First-principles data

Formula; Symmetry; System; Theory; Result
triclinic Gd₂Zn(SO₄)₂(TeO₃)₂; P1̄; neutral missing sulfur atom, sulfur chemical potential at its upper limit; r2SCAN; energy of formation 8.81 eV
MnIn2S2Se2; P1; on the lattice of MnGa2S2Se2; r2SCAN; magnetic moment 0.71 μB per atom
cubic YMgPdAu; F4̄3m; -; r2SCAN; "CIE 1976 lightness 84; CIE a* 6; b* (CIELAB color) 31; C* 32"
Ca2ScTaO6; P21/c; -; r2SCAN; average volume per atom 12.2 A^3/atom
triclinic MgVF₆; P1̄; -; r2SCAN+U; "electron DOS mass m_de 18 mₑ; effective density of states in the conduction band at 300 K 1.9e+21 cm^-3; energy offset of the next same-spin conduction band 0.00 eV; exchange splitting between the conduction band minima of the two spin channels 0.74 eV; m_h 19 mₑ; valence-band density-of-states effective mass 13 mₑ"
tetragonal RbZn₄As₃; P4/mmm; -; r2SCAN; "shortest Zn–As distance 2.49 Å; shortest Rb–As distance 3.67 Å"
trigonal Ra₃CdTa₂O₉; P3̄m1; -; r2SCAN; "E_above_hull 0.0 meV per atom; crystal binding energy relative to isolated atoms 6.12 eV/atom; density 9.55 g/cm^3; formation energy E_f calculated with spin–orbit coupling (SOC) -2.987 eV/atom"
orthorhombic Y₂Au₃Al; Fmmm; -; r2SCAN; "C_abs/V of a small sphere in water (400–700 nm) 29 μm²/μm³; C_abs/V of a small sphere in water (700–1350 nm) 5.9 μm²/μm³"